{"formula": "Pmn21 Cu3PSe4(010) on Fm-3m CeO2(111)", "xc": "r2SCAN+rVV10 with HSE06 band edges", "VBO (Cu3PSe4 − CeO2) [eV]": 2.30, "CBO (Cu3PSe4 − CeO2) [eV]": -0.108}